Calculated properties

crystal & symmetry & system & theory & remark & result \\
\hline
BiCa$_2$ & No. 129 & - & r2SCAN+rVV10 & - & unscreened Drude ħω_p 1.31 eV; minimum unscreened plasma energy over polarizations 1.16 eV; lowest plasmon frequency 12.28 eV; interband absorption onset energy 0.88 eV; solar absorptance of an opaque sample 65 %; T$_{vis}$ of a 10 nm film 43 % \\
Li4Sr3Si2N6 & C2/m & electrons & r2SCAN + spin-orbit coupling & - & Seebeck coefficient at 600 K and a carrier concentration of 1e+18 cm⁻³ -599 uV/K; Seebeck coefficient at 600 K and a carrier concentration of 1e+19 cm⁻³ -401 uV/K; Seebeck coefficient at 600 K and a carrier concentration of 1e+20 cm⁻³ -208 uV/K; Seebeck coefficient at 600 K and a carrier concentration of 1e+21 cm⁻³ -64 uV/K \\
Cu$_4$KAsS$_4$ & No. 4 & substitutional Co impurity at the As site & r2SCAN with HSE06 band edges & further charges may be stable & zero-phonon line energy E$_{ZPL}$ for capture of a hole by the defect with charge -1 1.15 eV; Franck–Condon shift for hole capture at charge -1 0.16 eV; ⟨ħω⟩ (h⁺ capture, initial q = -1) 28 meV; Huang–Rhys factor S (lower bound, hole capture, q = -1) 5.8; classical barrier ΔE$_b$ for non-radiative hole capture in the -1 charge state 1.51 eV; PL band maximum ħω_max for radiative capture of a VBM hole in charge state -1 0.99 eV \\
HgGaAlSe4 & I-4 & - & r2SCAN+rVV10 & - & energy above the convex hull 1 meV atom⁻¹; cohesive energy E$_c$ 3.32 eV atom⁻¹; density 5.71 g/cc; ΔH$_f$ (incl. SOC) -0.707 eV atom⁻¹ \\
TbRbGeBr$_6$ & No. 149 & - & r2SCAN+rVV10 & - & effective mass of electrons 1.50 m₀ \\
film of trigonal Ta$_2$C(01$\bar{1}$1) on orthorhombic Ba$_3$P$_4$(110) & - & - & r2SCAN+rVV10 with HSE06 band edges & this method failed a lab check: a barrier's change between two metals on one substrate & barrier height Φ$_{Bn}$ 0.34 eV; barrier height Φ$_{Bp}$ 0.73 eV \\
SrSeO$_3$ (strontium selenite) & No. 11 & Sr self-interstitial & DFT-HSE06 & further charges may be stable & transition level (+2/0) above E$_v$ 3.17 eV; transition level (+2/0) below E$_c$ 1.98 eV \\
Au$_6$Pt$_2$Mn & No. 12 & - & DFT-r2SCAN & - & theoretical SOC-corrected band gap 0.00 eV \\
rock-salt potassium iodide & - & electrons & HSE06 + spin-orbit coupling & - & peak thermoelectric power factor per relaxation time at 300 K 2.3 ×10¹⁰ W/(m K² s); peak thermoelectric power factor per relaxation time at 600 K 6.5 ×10¹⁰ W/(m K² s); peak thermoelectric power factor per relaxation time at 900 K 12 ×10¹⁰ W/(m K² s) \\
Sc8CuGa2 & C2/m & - & DFT-r2SCAN & - & volume per atom 21 A^3/atom \\
Li4Ni3Mn(PO4)4 & Pm & - & r2SCAN+U & - & zz component of the Mn electric-field-gradient tensor in its principal axis system 3.04 ×10²¹ V/m²; EFG asymmetry (Mn) 0.30; Mn NQCC (absolute value) 24.3 MHz; highest nuclear quadrupole resonance frequency of manganese 7.16 MHz \\
MnCuTeO$_6$ & No. 102 & - & DFT-r2SCAN & - & formation energy -1.3 eV atom⁻¹ \\